- Sb2 Ta1 (I4/mcm, no. 140): DFT (r2SCAN) conventional cell volume 264.9 Å³, number of formula units Z 4
- F2 N2 Ti3 (R-3m, no. 166): DFT (r2SCAN) conventional cell volume (hexagonal axes) 227.0 Å³, number of formula units Z 3
- P4 Si3 (P6₃/m, no. 176): PET-OMat-S (machine-learned potential) conventional cell volume 304.9 Å³, number of atoms in the cell 14, volume per atom 21.78 Å³
- Ag1 Ca1 (R-3m, no. 166): DFT-LDA conventional cell volume (hexagonal axes) 136.6 Å³, number of formula units Z 3